Calculated properties

r2SCAN+rVV10 run on HfSeTe (P3m1) finished: interband threshold energy E_ib = 0.93 eV, LSPR quality factor −ε′/ε″ (λ = 633 nm) = 0.16, solar absorptivity of the opaque material = 58 %, luminous transmittance of a 10 nm thick film = 43 %, hyperbolic bandwidth = 0.00 eV, average interband contribution to Im(ε) in the 800–2500 nm range = 4.7